DFT results

Formula & Space group & Method & Remark & Result \\
\hline
CuBSe2 & P-4m2 & HSE06 hybrid DFT & - & unit cell volume 68.24 Å³; number of atoms in the cell 4 \\
FeMn & P4/mmm & DFT (PBEsol) & doubtful & unit cell volume 20.40 Å³; number of formula units Z 1 \\
ZrSi3Ge4 & R3m & r2SCAN meta-GGA & - & unit cell volume (hexagonal axes) 553.3 Å³; number of formula units Z 3 \\
Hf3Ru4Ga & R-3m & r2SCAN meta-GGA & - & unit cell volume (hexagonal axes, Z = 3) 383.8 Å³; volume per atom 15.99 Å³ \\
Ca3PbF8 & Cmmm & DFT (PBE) & - & unit cell volume 359.0 Å³; number of atoms in the cell 24 \\
P2Se7 & P21/c & r2SCAN+rVV10 & - & unit cell volume 1009 Å³; number of formula units Z 4 \\
TiN & P63/mmc & PET-OMat-S (machine-learned potential) & - & unit cell volume 45.26 Å³; number of atoms in the cell 4; volume per atom 11.32 Å³ \\
MgB2C2 & P-3m1 & revPBE & - & unit cell volume 38.15 Å³; number of atoms in the cell 5; volume per atom 7.631 Å³ \\
CuInSnTe4 & I-4 & HSE06 hybrid DFT & - & unit cell volume 464.9 Å³; number of formula units Z 2; volume per atom 33.21 Å³ \\
beta-LiAl & Fd-3m & rSCAN & - & unit cell volume 255.5 Å³; number of formula units Z 8; volume per atom 15.97 Å³ \\
MgAg4Au4 & I4/mmm & r2SCAN meta-GGA & - & unit cell volume (18 atoms) 312.5 Å³ \\
InGa3As3Sb & P3m1 & SOGGA & - & unit cell volume 201.9 Å³; number of formula units Z 1; volume per atom 25.24 Å³ \\
IrSi2 & Fm-3m & HSE06 hybrid DFT & - & unit cell volume 181.6 Å³; number of atoms in the cell 12; volume per atom 15.13 Å³ \\
Na2Cu4S3 & C2/m & HSE06 hybrid DFT & - & unit cell volume (Z = 4) 604.1 Å³ \\
V6ZnSb & Pm-3 & r2SCAN+SOC & - & unit cell volume 113.0 Å³; number of formula units Z 1; volume per atom 14.12 Å³ \\
SiOS & P41 & r2SCAN meta-GGA & - & unit cell volume (12 atoms) 226.9 Å³ \\
Pt6GaGe & I-42m & HSE06 hybrid DFT & - & unit cell volume 239.9 Å³; number of formula units Z 2; volume per atom 14.99 Å³ \\
SrCu & Cmcm & DFT (PBEsol) & - & unit cell volume 215.9 Å³; number of atoms in the cell 8; volume per atom 26.98 Å³ \\
CaCuAs2 & P4/nmm & r2SCAN meta-GGA & - & unit cell volume 157.6 Å³; number of formula units Z 2 \\
Li4MoO4 & I4/m & DFT (PBEsol) & - & unit cell volume (Z = 2) 184.3 Å³ \\
BaZnF4 & Cmc21 & r2SCAN meta-GGA & - & unit cell volume (Z = 4) 355.9 Å³; volume per atom 14.83 Å³ \\
MgPt8Ag & C2/m & DFT (PBE) & - & unit cell volume (Z = 4) 630.4 Å³; volume per atom 15.76 Å³ \\
Sr2Ni3RuGe4 & C222 & DFT (PBEsol) & doubtful: it relaxed to a cell whose proportions differ from the given one's by over 8% & unit cell volume 352.4 Å³; number of atoms in the cell 20 \\
SnSi2O6 & C2 & DFT (PBEsol) & - & unit cell volume (Z = 2) 254.7 Å³ \\
In4BiSb3 & I4mm & HSE06 hybrid DFT & - & unit cell volume (16 atoms) 471.7 Å³ \\
Ni2AuInBi & P3m1 & DFT (PBEsol) & - & unit cell volume 88.74 Å³; number of formula units Z 1 \\
ScGaCO & R-3m & SevenNet-l3i5+D3(BJ) (machine-learned potential) & - & unit cell volume (hexagonal axes) 286.2 Å³; number of formula units Z 6 \\
ordered Li3As0.5P0.5 & P-6m2 & HSE12s & - & unit cell volume (8 atoms) 120.2 Å³ \\
SnGe & P63mc & DFT-LDA & - & unit cell volume 110.3 Å³; number of formula units Z 2 \\
RbSc2F7 & Cmmm & DFT (PBEsol) & - & unit cell volume 283.8 Å³; number of atoms in the cell 20 \\
GaBSb2 & R3m & DFT-LDA & - & unit cell volume (hexagonal axes, Z = 3) 269.1 Å³ \\
Ca6ZrS8 & Fm-3m & optB88-vdW & - & unit cell volume (60 atoms) 1433 Å³; volume per atom 23.89 Å³ \\